At the r2SCAN level, PtPbPO6 [P312] shows a lowest optical phonon frequency at Γ (imaginary shown as negative) of 86.90 1/cm.
According to vdW-DF3-opt2, δ-tungsten mononitride [P-6m2, #187] (+2% (10-10) biaxial strain) has a lowest optical phonon frequency at Γ (imaginary shown as negative) of 420.4 1/cm.
According to r2SCAN, HfRhIn5 [P4/mmm, #123] has a lowest optical phonon frequency at Γ (imaginary shown as negative) of 70.97 1/cm, a reflectance at 589 nm of 53.73 %, a refractive index at a wavelength of 589 nm of 3.366, an extinction coefficient κ (λ = 589 nm) of 3.168, a refractive index at a wavelength of 193 nm of 0.980 and an extinction coefficient κ (λ = 193 nm) of 2.441.
At the r2SCAN level, NaAgYInI6 [R3, #146] (+2% equibiaxial strain in (0001), other strain components zero) shows a lowest optical phonon frequency at Γ (imaginary shown as negative) of 25.82 1/cm.
At the GFN1-xTB (tight binding) level, ordered In0.25Ga0.75P [Pm, #6] (at 6 GPa) shows a lowest optical phonon frequency at Γ (imaginary shown as negative) of 38.83 1/cm.
At the vdW-DF-cx level, HfIr3 [Pm-3m] (at 2 GPa) shows a lowest optical phonon frequency at Γ (imaginary shown as negative) of 137.7 1/cm.
At the SevenNet-l3i5 (machine-learned potential) level, TiVC [I41md] (remark: doubtful: it relaxed to a cell whose proportions differ from the given one's by over 8%) shows a lowest optical phonon frequency at Γ (imaginary shown as negative) of 176.1 1/cm.
According to PBEsol, Hf2NbC3 [P-3m1, #164] has a lowest optical phonon frequency at Γ (imaginary shown as negative) of 121.7 1/cm.